First-principles data

We ran PBE+U on trigonal BaGe2V2O8 in P-3m1, no. 164 and found that its cell volume is 239.2 Å³, its number of atoms in the cell is 13 and its volume per atom is 18.40 Å³. When orthorhombic AcKGe in Pnma, no. 62 is calculated with r2SCAN, the cell volume is 445.6 Å³ and the number of atoms in the cell is 12. When orthorhombic Zn5CdO6 in Pmm2, no. 25 is calculated with PET-OMAD-S (machine-learned potential), the cell volume is 148.9 Å³ and the number of atoms in the cell is 12. We ran r2SCAN+U on monoclinic V2BeO6 in C2, no. 5 and found that its cell volume is 250.9 Å³ and its number of atoms in the cell is 18. We ran PBEsol on trigonal Al5InAsSb5 in P3m1, no. 156 and found that its cell volume is 347.7 Å³ and its number of formula units Z is 1. We ran SevenNet-l3i5 (machine-learned potential) on monoclinic InPtRuSb in Cm, no. 8 and found that its cell volume is 314.3 Å³ and its number of atoms in the cell is 16. We ran rigid-ion Morse (force field) on tetragonal perovskite TiBaO3 (remark: doubtful) and found that its cell volume (5 atoms) is 64.12 Å³ and its volume per atom is 12.82 Å³. We ran BLYP+D4 on monoclinic SiO2 in C2, no. 5 and found that its cell volume (Z = 8) is 411.0 Å³.